Simulation summary

Calculations on MoNiGe in Pnma with GGA-PBEsol yield a lowest optical phonon at the zone centre (negative if imaginary) of 83.55 cm⁻¹.
With PET-OMat-S (machine-learned potential), we obtain for Ga<sub>5</sub>InFe<sub>2</sub>Lu<sub>8</sub> in I4/mmm, no. 139 an elastic constant C44 of 49.03 GPa, a Poisson's ratio (Hill average) of 0.276, a longitudinal speed of sound in a polycrystal of 3.525 km/s, a transverse speed of sound in a polycrystal of 1.962 km/s and an elastic Debye temperature of 236.4 K.
Calculations on K2Zn2Be2Si3O11 in Imma with r²SCAN yield a shear modulus of 49.6 GPa, a Young's modulus of 129 GPa, a Poisson ratio of 0.30, a density of 3.32 g/cm³, a hydrostatic bulk modulus of 106 GPa and a universal anisotropy index of 0.26.
Calculations on the (201) surface of Zr2Au2In in P4/mbm (ending in Au over Zr) with r²SCAN yield a surface energy of 1.4 J/m2.
Calculations on Fr2CuTaS4 in Fddd with r2SCAN+rVV10 yield a quadrupole coupling size (S) of 6.58 MHz and a highest NQR line (S) of 3.36 MHz.
With r2SCAN with HSE06 band edges, we obtain for a substitutional Li impurity at the Sr site (LiSr) in SrZrP<sub>2</sub>O<sub>8</sub> in P-1, no. 2 (at the allowed chemical potentials that minimize its formation energy) (remark: further charges may be stable) a formation energy with Fermi level at valence band top (charge 0) of 2.30 eV and a formation energy with Fermi level at valence band top (charge -1) of 3.96 eV.
Calculations on 55HfO<sub>2</sub>–26ZrO<sub>2</sub>–19TiO<sub>2</sub> glass (mol%) with r2SCAN+rVV10 (remark: a learned potential made the glass) yield a density of 7.47 g/cm³.
With r²SCAN, we obtain for Hf3ZrAs2P2 in P3m1 a states at Fermi level with spin-orbit coupling of 0.24 per eV per atom.
With GGA-PBEsol, we obtain for W<sub>2</sub>Al<sub>2</sub>O<sub>7</sub> in C2/m, no. 12 (under 10 GPa) a computed band gap of 0.0 eV.
Calculations on Zn<sub>2</sub>Ca<sub>2</sub>Ba in Cmmm, no. 65 with HISS yield a volume of 35 Å³/atom.
With r²SCAN, we obtain for Pt<sub>8</sub>WV<sub>2</sub> in C2/m, no. 12 a states at the Fermi level of 0.68 per eV per atom.
With r²SCAN, we obtain for Sn<sub>6</sub>Mn<sub>6</sub>Sm in P6/mmm, no. 191 a site moments without 4f moments (Sm) of -0.21 μB and a site moments without 4f moments (Mn) of 3.79 μB.